Calculated properties

- NiV11O18 (space group P1, no. 1): HSE06 size of the largest magnetic moment inside any nickel atomic sphere 1.66 μ_B, size of the largest magnetic moment inside any vanadium atomic sphere 1.54 μ_B
- SrMn2O4 (space group Pmmn, no. 59): HSE06 size of the largest magnetic moment inside any manganese atomic sphere 3.30 μ_B
- Ag4CuSn3Se8 (space group C2/m): HSE06 size of the largest magnetic moment inside any copper atomic sphere 0.33 μ_B
- PbFePuO6 (space group P-31c): HSE06 size of the largest magnetic moment inside any iron atomic sphere 4.00 μ_B, size of the largest magnetic moment inside any plutonium atomic sphere 1.34 μ_B, size of the largest magnetic moment inside any oxygen atomic sphere 0.19 μ_B
- C2H8Br3CuNO (space group P-1, no. 2): HSE06 size of the largest magnetic moment inside any copper atomic sphere 0.58 μ_B
- CuGeF6 (space group P2_1/c, no. 14): HSE06 size of the largest magnetic moment inside any copper atomic sphere 0.85 μ_B
- CuMgMn3O8 (space group C2/m, no. 12): HSE06 size of the largest magnetic moment inside any manganese atomic sphere 3.40 μ_B, size of the largest magnetic moment inside any copper atomic sphere 1.02 μ_B, size of the largest magnetic moment inside any oxygen atomic sphere 0.21 μ_B
- Cs3Ag2MnBr9 (space group P-3m1, no. 164): HSE06 size of the largest magnetic moment inside any manganese atomic sphere 4.39 μ_B
- K2FeO4 (space group Pnma, no. 62): HSE06 size of the largest magnetic moment inside any iron atomic sphere 1.46 μ_B
- Ti4SnTe8 (space group F-43m, no. 216): HSE06 size of the largest magnetic moment inside any titanium atomic sphere 0.92 μ_B
- Fe2(SeO3)3·H2O (space group P2_1/c, no. 14): HSE06 size of the largest magnetic moment inside any iron atomic sphere 4.03 μ_B, size of the largest magnetic moment inside any oxygen atomic sphere 0.10 μ_B
- Y2Mn3Sb3O14 (space group C2/m): HSE06 size of the largest magnetic moment inside any manganese atomic sphere 4.34 μ_B
- V3OF5 (space group C2/m, no. 12): HSE06 size of the largest magnetic moment inside any vanadium atomic sphere 2.24 μ_B, size of the largest magnetic moment inside any oxygen atomic sphere 0.16 μ_B
- Ni2CoBr6 (space group C2/m, no. 12): HSE06 size of the largest magnetic moment inside any cobalt atomic sphere 2.67 μ_B, size of the largest magnetic moment inside any nickel atomic sphere 1.64 μ_B, size of the largest magnetic moment inside any bromine atomic sphere 0.14 μ_B
- K3Ba2WO6 (space group P-1): HSE06 size of the largest magnetic moment inside any tungsten atomic sphere 0.42 μ_B
- Ba2ZnSbO6 (space group Fm-3m): HSE06 size of the largest magnetic moment inside any oxygen atomic sphere 0.17 μ_B
- Ac3Ni2AlO9 (space group P-3m1, no. 164): HSE06 size of the largest magnetic moment inside any nickel atomic sphere 1.21 μ_B, size of the largest magnetic moment inside any oxygen atomic sphere 0.18 μ_B
- InVF4 (space group C2/c): HSE06 size of the largest magnetic moment inside any vanadium atomic sphere 1.52 μ_B
- Bi2NiF8 (space group C2/m): HSE06 size of the largest magnetic moment inside any nickel atomic sphere 1.77 μ_B
- Ba3MnSn2O9 (space group P-3m1, no. 164): HSE06 size of the largest magnetic moment inside any manganese atomic sphere 2.70 μ_B
- Na4CoO4 (space group P-1, no. 2): HSE06 size of the largest magnetic moment inside any cobalt atomic sphere 3.08 μ_B, size of the largest magnetic moment inside any oxygen atomic sphere 0.38 μ_B
- K2Mo(BO3)2 (space group P-1, no. 2): HSE06 size of the largest magnetic moment inside any molybdenum atomic sphere 1.11 μ_B
- TlSc2I6 (space group C2/m): HSE06 size of the largest magnetic moment inside any scandium atomic sphere 0.34 μ_B
- Sr3LaCu4O8 (space group Pmc21): HSE06 size of the largest magnetic moment inside any copper atomic sphere 0.67 μ_B